DFT results

## KBr (Pm-3m)
HSE results
theoretical direct band gap: 5.63 eV
theoretical band gap with SOC: 5.30 eV
experiment: KBr (NaCl structure, Fm-3m): band gap 7.5 eV (approximate value); KBr (phase not stated): band gap 7.4 eV (from Wannier series limit, n=1 and 2 lines, optical exciton series)

## Cu2HgSiSe4(110) [Pmn21] covered by VNi3(101) [I4/mmm]
r2SCAN+rVV10 results
d_min (film–substrate): 2.21 angstrom
interface dipole barrier: -0.77 eV

## C10H8N2S2 (P21/c), at 0.5 GPa
HSE06+D3 results
longest S bond length in the first coordination shell: 1.737 angstrom
ΔV/V0: -4.333 %

## Ir3Fe (C2/m)
r²SCAN results
DOS at EF with SOC: 0.67 per eV per atom
cohesive energy per atom with spin-orbit coupling (SOC): 6.04 eV atom⁻¹

## Mg2VN3 (Cmc21), Al on Mg's site
r2SCAN with HSE06 band edges results
unpaired-spin count for q = +1: 0.00
unpaired-spin count for q = 0: 1

## CuZnTiP3O12 (R3c)
r²SCAN results
Cu 3d orbital occupancy per atom: 8.8
copper 3d band centre (filled states only, valence band top at zero): -3.56 eV
Zn 3d orbital occupancy per atom: 10
zinc 3d band centre (filled states only, valence band top at zero): -4.44 eV
Ti 3d orbital occupancy per atom: 1.9
titanium 3d band centre (filled states only, valence band top at zero): -4.21 eV

## Al4SbAs3 (210) surface (P-43m), half a layer of SbAs termination above Al, from the bulk band edges
HSE results
surface ionization potential (IP): 5.84 eV

## HfH2P2O6 (P-3)
HSE results
theoretical energy band gap: 6.97 eV

## NbLi2N2F (P-3m1)
HSE results
net spin moment: 0.00 μ_B/atom

## TiSnSSe3 (P3m1)
r2SCAN+D3(BJ) results
remark: doubtful: the gap is so narrow that the bands may be crossed or inverted
theoretical energy band gap: 0.06 eV

## IrLa4TeSe2 (P2/m)
r2SCAN+rVV10 results
bulk modulus K: 65 GPa

## C14H12BF2NO2 (Cc)
r2SCAN+rVV10 results
electron DOS mass mde: 11 mₑ
effective conduction band density of states (300 K): 9.7e+20 per cm³
energy difference between the first and second conduction bands: 0.00 eV
effective mass of a hole (m*h): 7.7 mₑ
density of states effective mass of holes: 11 mₑ
effective valence band density of states (300 K): 9.1e+20 per cm³

## Sn2CaSb2 (R-3m)
r2SCAN+rVV10 results
cell volume per atom: 30.4 A^3/atom

## Ga2Ca3P4 (C2/c)
r²SCAN results
conduction-band Fröhlich electron–phonon coupling constant: 0.890
electron polaron stabilization energy: 30 meV
polaron mass for electrons: 0.53 mₑ
Fröhlich polaron coupling constant for holes: 0.744
polaron binding energy for holes: 26 meV
polaron-renormalised hole mass: 0.39 mₑ

## amorphous Si54H46 at 1.951 g/cm³
r2SCAN+rVV10 results
remark: a learned potential made the glass
average Born effective charge of H: -0.56 e
average Born effective charge of Si: 0.48 e

## RhSc3Y (Pmmn)
r²SCAN results
C11: 106 GPa
C12: 32.1 GPa
C13: 47.6 GPa
C22: 90.6 GPa
C23: 51.2 GPa
C33: 93.1 GPa

## CaB2TiO6 (R-3c)
MACE-MPA-0 (machine-learned potential) results
lowest zone-center optical phonon frequency (negative if imaginary): 65.58 cm-1

## xanthiosite (Ni3As2O8)
r2SCAN+U results
net spin moment: 0.00 μ_B/atom

## In0.875Al0.125As0.3125P0.6875/In0.6875Ga0.3125As0.5P0.5 on InP(001)
HSE06 + spin-orbit coupling results
CBO (second layer relative to the first layer): -0.187 eV
VBO (first layer relative to the second layer): -0.155 eV
theoretical band gap of the first layer: 1.287 eV
theoretical band gap of the second layer: 0.945 eV

## Y5Ge2O12 (C2/m)
r²SCAN results
modulus of rigidity: 75 GPa
Young's modulus E: 196 GPa

## Pt5Pa (F-43m)
r²SCAN results
DOS at EF with SOC: 0.44 per eV per atom

## HgAg2CaCl6 (R3)
r2SCAN+rVV10 results
theoretical direct band gap: 1.86 eV
theoretical band gap with SOC: 1.81 eV

## spherocobaltite (CoCO3)
BEEF-vdW results
single-crystal elastic constant C33: 130 GPa
single-crystal elastic constant C44: 40.1 GPa
single-crystal elastic constant C66: 57.8 GPa

## NbV3P6O24 (P1)
r2SCAN+U results
onset of opposite-spin states below the top of the valence band: 1.08 eV
spin splitting between the conduction band edges: 0.22 eV

## zinc blende GaAs, Be_Ga-Mg_Ga pair
HSE results
magnetic moment (q = -2): 0 Bohr magnetons

## Ba2SnO4(001) [I4/mmm] covered by TaN(10-10) [P-6m2]
r2SCAN+rVV10 results
d_min (film–substrate): 2.40 angstrom
interface dipole barrier: 3.64 eV

## SnBe2P2Se (I-4m2), temperature: 300, grain: 20
r²SCAN results
maximum directional lattice thermal conductivity at 300 K from the Boltzmann transport equation with r2SCAN: 44.64 W m-1 K-1
direction-averaged phonon thermal conductivity of the isotopically pure crystal at 300 K from the Boltzmann transport equation with r2SCAN: 41.56 W m-1 K-1
four-phonon contribution to the total scattering rate of heat-carrying phonons at 300 K (BTE, r2SCAN): 5.2 %
phonon mean free path at 50% cumulative lattice thermal conductivity at 300 K (BTE, r2SCAN): 153.6 nm
r2SCAN phonon thermal conductivity in the a direction at 300 K from Boltzmann transport theory: 44.64 W m-1 K-1
lattice thermal cond. κ_latt ∥ b (T = 300 K, r2SCAN, Boltzmann eq.): 44.64 W m-1 K-1

## AuLuSrS3 (Cmcm)
WC results
theoretical smallest direct gap: 1.507 eV

## PbFCl-type TbOCl (001) surface, Cl termination above Tb, from the bulk band edges
r²SCAN results
remark: 4f levels left out
surface electron affinity (EA): 2.18 eV

## MgCd2S2Te (P3m1), at 1.5 GPa
PET-OMAD-S (machine-learned potential) results
lowest zone-center optical phonon frequency (negative if imaginary): 32.18 cm-1

## Mg2VO5B (Pbam)
r2SCAN+U results
magnitude of CQ(B): 2.68 MHz
frequency of the uppermost B NQR line: 1.34 MHz

## Zn2Ag4Mg2Ba3 (P-3m1)
r²SCAN results
theoretical energy band gap: 0.00 eV